DFT results

Q: What does HSEsol give for Ag16Mg7SnGe8Se32 (P-4, no. 81)?
A: The calculated Eg^SOC is 0.85 eV, the theoretical density is 5.23 g cm⁻³ and the decomposition energy (negative if stable) is 21 meV atom⁻¹.